Simulation summary

Q: What does r2SCAN+rVV10 give for C6H5Cl2N (No. 14)?
A: The electrons per atom (filled shells, Cl 3p) is 5.1 and the band centre from the valence band top (filled shells, Cl 3p) is -3.59 eV.

Task: estimate the r2SCAN+U result for hematophanite-type Pb4Fe3O8Br.
Answer: electrons per atom (filled shells, Pb 6s) 1.9, band centre from the valence band top (filled shells, Pb 6s) -6.18 eV, electrons per atom (filled shells, Pb 6p) 1.0, band centre from the valence band top (filled shells, Pb 6p) -3.29 eV, electrons per atom (filled shells, Fe 3d) 5.7 and band centre from the valence band top (filled shells, Fe 3d) -5.78 eV

Task: estimate the r2SCAN+U result for MnSnWO6 (No. 163).
Answer: electrons per atom (filled shells, W 5d) 2.9, band centre from the valence band top (filled shells, W 5d) -5.05 eV, electrons per atom (filled shells, O 2p) 5.0 and band centre from the valence band top (filled shells, O 2p) -3.29 eV

Q: What does r2SCAN give for Gd5Sn4 (Pnma)?
A: The electrons per atom (filled shells, Gd 5d) is 2.1, the band centre from the Fermi level (filled shells, Gd 5d) is -1.78 eV, the electrons per atom (filled shells, Gd 4f) is 7.0, the band centre from the Fermi level (filled shells, Gd 4f) is -5.59 eV, the electrons per atom (filled shells, Sn 5s) is 1.3 and the band centre from the Fermi level (filled shells, Sn 5s) is -7.34 eV.

Task: estimate the r2SCAN+rVV10 result for AgSbSBr2 (No. 63).
Answer: electrons per atom (filled shells, Ag 4d) 9.9, band centre from the valence band top (filled shells, Ag 4d) -3.16 eV, electrons per atom (filled shells, Sb 5s) 1.9, band centre from the valence band top (filled shells, Sb 5s) -8.84 eV, electrons per atom (filled shells, Sb 5p) 2.3 and electrons per atom (filled shells, S 3p) 4.6

Task: estimate the r2SCAN result for Sm3Ga5O12 garnet.
Answer: electrons per atom (filled shells, O 2p) 4.9 and band centre from the valence band top (filled shells, O 2p) -1.71 eV

Task: estimate the r2SCAN+U result for Mg2MnSbO6 (No. 1).
Answer: electrons per atom (filled shells, Mn 3d) 4.9, band centre from the valence band top (filled shells, Mn 3d) -3.56 eV, electrons per atom (filled shells, Sb 5s) 0.7, band centre from the valence band top (filled shells, Sb 5s) -8.66 eV, electrons per atom (filled shells, Sb 5p) 1.1 and band centre from the valence band top (filled shells, Sb 5p) -5.38 eV

Task: estimate the r2SCAN result for SrCu2ZnAl (No. 44).
Answer: electrons per atom (filled shells, Cu 3d) 9.8, band centre from the Fermi level (filled shells, Cu 3d) -3.07 eV, electrons per atom (filled shells, Zn 3d) 10, band centre from the Fermi level (filled shells, Zn 3d) -7.48 eV, electrons per atom (filled shells, Al 3p) 3.0 and band centre from the Fermi level (filled shells, Al 3p) -2.51 eV

Task: estimate the r2SCAN result for Ba2Sn7 (No. 166).
Answer: electrons per atom (filled shells, Ba 5p) 6.0, band centre from the Fermi level (filled shells, Ba 5p) -14.50 eV, electrons per atom (filled shells, Sn 5s) 1.7, band centre from the Fermi level (filled shells, Sn 5s) -6.74 eV, electrons per atom (filled shells, Sn 5p) 2.7 and band centre from the Fermi level (filled shells, Sn 5p) -2.94 eV

Q: What does r2SCAN give for YMnSi2 (No. 63)?
A: The electrons per atom (filled shells, Y 4d) is 2.3, the band centre from the Fermi level (filled shells, Y 4d) is -2.96 eV, the electrons per atom (filled shells, Mn 3d) is 5.9, the band centre from the Fermi level (filled shells, Mn 3d) is -2.31 eV, the electrons per atom (filled shells, Si 3p) is 3.0 and the band centre from the Fermi level (filled shells, Si 3p) is -3.96 eV.

Q: What does r2SCAN+rVV10 give for Cs2BaIn2I6 (No. 12)?
A: The electrons per atom (filled shells, Cs 5p) is 6.0, the band centre from the valence band top (filled shells, Cs 5p) is -8.02 eV, the electrons per atom (filled shells, Ba 5p) is 6.0, the band centre from the valence band top (filled shells, Ba 5p) is -12.88 eV, the electrons per atom (filled shells, In 5s) is 1.7 and the band centre from the valence band top (filled shells, In 5s) is -2.99 eV.

Q: What does r2SCAN+rVV10 give for C6H5AsN2S2 (No. 2)?
A: The electrons per atom (filled shells, As 4p) is 2.5, the band centre from the valence band top (filled shells, As 4p) is -3.54 eV, the electrons per atom (filled shells, N 2p) is 3.7, the band centre from the valence band top (filled shells, N 2p) is -4.10 eV, the electrons per atom (filled shells, S 3p) is 3.4 and the band centre from the valence band top (filled shells, S 3p) is -4.20 eV.

Task: estimate the r2SCAN result for Ta6NiGa2 (No. 189).
Answer: electrons per atom (filled shells, Ga 4p) 2.5 and band centre from the Fermi level (filled shells, Ga 4p) -3.02 eV

Task: estimate the r2SCAN result for Nb13V3 (No. 38).
Answer: electrons per atom (filled shells, Nb 4d) 4.3, band centre from the Fermi level (filled shells, Nb 4d) -1.74 eV, electrons per atom (filled shells, V 3d) 3.8 and band centre from the Fermi level (filled shells, V 3d) -1.37 eV

Task: estimate the r2SCAN result for LiTlZrF6 (No. 163).
Answer: electrons per atom (filled shells, Tl 6s) 1.9, band centre from the valence band top (filled shells, Tl 6s) -1.21 eV, electrons per atom (filled shells, Tl 6p) 0.3, band centre from the valence band top (filled shells, Tl 6p) -3.05 eV, electrons per atom (filled shells, Zr 4d) 1.5 and band centre from the valence band top (filled shells, Zr 4d) -3.79 eV

Task: estimate the r2SCAN result for SrPt(PO4)2 (No. 15).
Answer: electrons per atom (filled shells, Pt 5d) 7.6, band centre from the valence band top (filled shells, Pt 5d) -3.87 eV, electrons per atom (filled shells, P 3p) 1.1, band centre from the valence band top (filled shells, P 3p) -5.85 eV, electrons per atom (filled shells, O 2p) 5.0 and band centre from the valence band top (filled shells, O 2p) -3.78 eV

Q: What does r2SCAN+rVV10 give for CuAs2Se (No. 156)?
A: The electrons per atom (filled shells, Cu 3d) is 9.6, the band centre from the Fermi level (filled shells, Cu 3d) is -2.82 eV, the electrons per atom (filled shells, As 4s) is 1.8, the band centre from the Fermi level (filled shells, As 4s) is -10.94 eV, the electrons per atom (filled shells, As 4p) is 3.2 and the electrons per atom (filled shells, Se 4p) is 4.7.

Q: What does r2SCAN give for LiMg2OsH7 (No. 194)?
A: The electrons per atom (filled shells, Os 5d) is 7.7, the band centre from the valence band top (filled shells, Os 5d) is -1.40 eV, the electrons per atom (filled shells, H 1s) is 1.4 and the band centre from the valence band top (filled shells, H 1s) is -3.18 eV.

Task: estimate the r2SCAN result for KBiP4O12 (No. 14).
Answer: electrons per atom (filled shells, K 3p) 6.0, band centre from the valence band top (filled shells, K 3p) -11.15 eV, electrons per atom (filled shells, Bi 6s) 1.9, band centre from the valence band top (filled shells, Bi 6s) -7.16 eV, electrons per atom (filled shells, Bi 6p) 1.1 and band centre from the valence band top (filled shells, Bi 6p) -4.81 eV

Task: estimate the r2SCAN result for Pd7AlGe2 (No. 139).
Answer: electrons per atom (filled shells, Ge 4p) 2.7 and band centre from the Fermi level (filled shells, Ge 4p) -4.32 eV

Q: What does r2SCAN give for Y6Zn5Si (No. 65)?
A: The electrons per atom (filled shells, Y 4d) is 2.5, the band centre from the Fermi level (filled shells, Y 4d) is -1.83 eV, the electrons per atom (filled shells, Zn 3d) is 9.9, the band centre from the Fermi level (filled shells, Zn 3d) is -7.22 eV, the electrons per atom (filled shells, Si 3p) is 3.3 and the band centre from the Fermi level (filled shells, Si 3p) is -2.29 eV.

Q: What does r2SCAN give for SrScIn (P63/mmc)?
A: The electrons per atom (filled shells, Sc 3d) is 1.7, the band centre from the Fermi level (filled shells, Sc 3d) is -0.99 eV, the electrons per atom (filled shells, In 5s) is 1.4, the band centre from the Fermi level (filled shells, In 5s) is -5.36 eV, the electrons per atom (filled shells, In 5p) is 3.3 and the band centre from the Fermi level (filled shells, In 5p) is -1.26 eV.

Q: What does r2SCAN+rVV10 give for C24H16Mo3N4O9 (No. 5)?
A: The electrons per atom (filled shells, C 2p) is 2.8, the band centre from the valence band top (filled shells, C 2p) is -4.80 eV, the electrons per atom (filled shells, O 2p) is 4.7 and the band centre from the valence band top (filled shells, O 2p) is -2.57 eV.

Task: estimate the r2SCAN+rVV10 result for BiPtTe (P3m1).
Answer: electrons per atom (filled shells, Bi 6s) 1.9, band centre from the Fermi level (filled shells, Bi 6s) -10.79 eV, electrons per atom (filled shells, Bi 6p) 3.0, band centre from the Fermi level (filled shells, Bi 6p) -2.98 eV, electrons per atom (filled shells, Pt 5d) 9.0 and band centre from the Fermi level (filled shells, Pt 5d) -3.51 eV

Task: estimate the r2SCAN result for Sc2Pt2In (No. 71).
Answer: electrons per atom (filled shells, Sc 3d) 1.8, band centre from the Fermi level (filled shells, Sc 3d) -2.49 eV, electrons per atom (filled shells, Pt 5d) 9.0, band centre from the Fermi level (filled shells, Pt 5d) -3.93 eV, electrons per atom (filled shells, In 5s) 1.2 and band centre from the Fermi level (filled shells, In 5s) -6.52 eV

Q: What does r2SCAN give for AgPdTe2 (No. 51)?
A: The electrons per atom (filled shells, Te 5p) is 4.3 and the band centre from the Fermi level (filled shells, Te 5p) is -3.44 eV.

Task: estimate the r2SCAN result for KTlOs2O8 (No. 12).
Answer: electrons per atom (filled shells, K 3p) 6.0, band centre from the valence band top (filled shells, K 3p) -13.51 eV, electrons per atom (filled shells, Tl 6s) 1.9, band centre from the valence band top (filled shells, Tl 6s) -4.20 eV, electrons per atom (filled shells, Tl 6p) 0.4 and band centre from the valence band top (filled shells, Tl 6p) -5.89 eV

Task: estimate the r2SCAN result for Pu5Ru3 (No. 140).
Answer: electrons per atom (filled shells, Pu 6d) 2.2, band centre from the Fermi level (filled shells, Pu 6d) -2.24 eV, electrons per atom (filled shells, Pu 5f) 5.3, band centre from the Fermi level (filled shells, Pu 5f) -1.13 eV, electrons per atom (filled shells, Ru 4d) 7.2 and band centre from the Fermi level (filled shells, Ru 4d) -2.28 eV

Task: estimate the r2SCAN result for ZrTi5Ga3 (No. 193).
Answer: electrons per atom (filled shells, Zr 4d) 3.3, band centre from the Fermi level (filled shells, Zr 4d) -1.58 eV, electrons per atom (filled shells, Ti 3d) 2.9, band centre from the Fermi level (filled shells, Ti 3d) -1.39 eV, electrons per atom (filled shells, Ga 4s) 1.2 and band centre from the Fermi level (filled shells, Ga 4s) -6.81 eV

Task: estimate the r2SCAN result for Cu3O2(PO4) (No. 36).
Answer: electrons per atom (filled shells, Cu 3d) 9.1, band centre from the valence band top (filled shells, Cu 3d) -2.38 eV, electrons per atom (filled shells, P 3p) 1.1, band centre from the valence band top (filled shells, P 3p) -5.91 eV, electrons per atom (filled shells, O 2p) 5.1 and band centre from the valence band top (filled shells, O 2p) -3.72 eV

Task: estimate the r2SCAN+rVV10 result for Mg3Ge2O5(OH)4 (No. 157).
Answer: electrons per atom (filled shells, Ge 4s) 0.5, band centre from the valence band top (filled shells, Ge 4s) -7.85 eV, electrons per atom (filled shells, Ge 4p) 1.0, band centre from the valence band top (filled shells, Ge 4p) -4.65 eV, electrons per atom (filled shells, O 2p) 5.2 and band centre from the valence band top (filled shells, O 2p) -2.53 eV

Task: estimate the r2SCAN+U result for SrBi3Fe3TiO12 (No. 146).
Answer: electrons per atom (filled shells, Bi 6s) 1.8, band centre from the valence band top (filled shells, Bi 6s) -8.27 eV, electrons per atom (filled shells, Bi 6p) 1.3, band centre from the valence band top (filled shells, Bi 6p) -3.50 eV, electrons per atom (filled shells, Fe 3d) 5.7 and band centre from the valence band top (filled shells, Fe 3d) -5.48 eV